First-principles data

Task: estimate the DFT-r2SCAN result for VCrPt2 (Cmmm).
Answer: resistivity × MFP, worst axis 14.0 ×10⁻¹⁶ Ω m²

Task: estimate the DFT-r2SCAN result for VW2Mo (P4/mmm, tetragonal).
Answer: resistivity × MFP, worst axis 10.6 ×10⁻¹⁶ Ω m²

Task: estimate the DFT-r2SCAN result for MgRhZn6 (P6/mmm).
Answer: resistivity × MFP, worst axis 13.3 ×10⁻¹⁶ Ω m²

Q: What does DFT-r2SCAN give for Ca2ZrIr3 (P63/mmc, hexagonal)?
A: The resistivity × MFP, worst axis is 14.5 ×10⁻¹⁶ Ω m².

Q: What does DFT-r2SCAN give for CaSc2Ru (P4/mmm, tetragonal)?
A: The resistivity × MFP, worst axis is 27.3 ×10⁻¹⁶ Ω m².

Q: What does DFT-r2SCAN give for In11Sn (P6/mmm)?
A: The resistivity × MFP, worst axis is 10.1 ×10⁻¹⁶ Ω m².

Q: What does DFT-r2SCAN give for Y3Ru2Al9 (Immm, orthorhombic)?
A: The resistivity × MFP, worst axis is 29.3 ×10⁻¹⁶ Ω m².

Task: estimate the r2SCAN+rVV10 result for Sr2Au2Bi3 (C2/m).
Answer: resistivity × MFP, worst axis 51.3 ×10⁻¹⁶ Ω m²

Task: estimate the DFT-r2SCAN result for Pd15Cu4Au (P4/mmm, tetragonal).
Answer: resistivity × MFP, worst axis 8.13 ×10⁻¹⁶ Ω m²

Q: What does DFT-r2SCAN give for PdPt6Cu (P4/mmm, tetragonal)?
A: The resistivity × MFP, worst axis is 8.24 ×10⁻¹⁶ Ω m².

Q: What does DFT-r2SCAN give for Ca3Zn3Al (C2/m, monoclinic)?
A: The resistivity × MFP, worst axis is 32.4 ×10⁻¹⁶ Ω m².

Q: What does DFT-r2SCAN give for Pt2Al3 (P-3m1)?
A: The resistivity × MFP, worst axis is 28.7 ×10⁻¹⁶ Ω m².

Q: What does DFT-r2SCAN give for Nb3Mn4Al (P4/mmm, tetragonal)?
A: The resistivity × MFP, worst axis is 209 ×10⁻¹⁶ Ω m².

Task: estimate the DFT-r2SCAN result for YNi2B2C (I4/mmm).
Answer: resistivity × MFP, worst axis 11.8 ×10⁻¹⁶ Ω m²

Q: What does DFT-r2SCAN give for Sc5Ir4In (P4/mmm, tetragonal)?
A: The resistivity × MFP, worst axis is 26.8 ×10⁻¹⁶ Ω m².

Task: estimate the DFT-r2SCAN result for VRu (Pmma, orthorhombic).
Answer: resistivity × MFP, worst axis 43.3 ×10⁻¹⁶ Ω m²

Q: What does DFT-r2SCAN give for Ca6As3O2 (I4/mmm, tetragonal)?
A: The resistivity × MFP, worst axis is 60.5 ×10⁻¹⁶ Ω m².

Task: estimate the DFT-r2SCAN result for BaMg4Zn4 (P42/nmc).
Answer: resistivity × MFP, worst axis 24.0 ×10⁻¹⁶ Ω m²

Task: estimate the DFT-r2SCAN result for Sc3FeCo2 (P4/mmm, tetragonal).
Answer: resistivity × MFP, worst axis 17.8 ×10⁻¹⁶ Ω m² and transport spin polarization 63 %

Q: What does DFT-r2SCAN give for TiNbPd2 (P4/mmm)?
A: The resistivity × MFP, worst axis is 7.22 ×10⁻¹⁶ Ω m².

Q: What does DFT-r2SCAN give for Y2FeCoSi2 (P-4m2)?
A: The resistivity × MFP, worst axis is 26.5 ×10⁻¹⁶ Ω m² and the transport spin polarization is -8 %.

Task: estimate the DFT-r2SCAN result for Ca2In5Sn5 (P-1).
Answer: resistivity × MFP, worst axis 23.1 ×10⁻¹⁶ Ω m²

Q: What does DFT-r2SCAN give for SmAu2Al2 (P4/nmm, tetragonal)?
A: The resistivity × MFP, worst axis is 18.9 ×10⁻¹⁶ Ω m².

Q: What does r2SCAN+U give for Fe2PtO6 (Pnnm, orthorhombic)?
A: The resistivity × MFP, worst axis is 273 ×10⁻¹⁶ Ω m².

Task: estimate the DFT-r2SCAN result for CaNiSn2 (Cmcm).
Answer: resistivity × MFP, worst axis 20.5 ×10⁻¹⁶ Ω m²

Q: What does DFT-r2SCAN give for Pt2CuSn (P4/mmm, tetragonal)?
A: The resistivity × MFP, worst axis is 16.4 ×10⁻¹⁶ Ω m².

Q: What does r2SCAN+rVV10 give for Sr6P3O2 (I4/mmm, tetragonal)?
A: The resistivity × MFP, worst axis is 316 ×10⁻¹⁶ Ω m².

Task: estimate the r2SCAN+rVV10 result for Ge2SbTe4 (C2/m, monoclinic).
Answer: resistivity × MFP, worst axis 36.2 ×10⁻¹⁶ Ω m²

Q: What does DFT-r2SCAN give for MgNiSn3 (Cmmm, orthorhombic)?
A: The resistivity × MFP, worst axis is 34.0 ×10⁻¹⁶ Ω m².

Q: What does DFT-r2SCAN give for ordered TiGe0.5Si1.5 (Pmmn, orthorhombic)?
A: The resistivity × MFP, worst axis is 53.1 ×10⁻¹⁶ Ω m².

Task: estimate the DFT-r2SCAN result for ZrHg2In (P4/mmm, tetragonal).
Answer: resistivity × MFP, worst axis 20.6 ×10⁻¹⁶ Ω m²

Q: What does DFT-r2SCAN give for Pd6Cu5Se (Immm, orthorhombic)?
A: The resistivity × MFP, worst axis is 23.9 ×10⁻¹⁶ Ω m².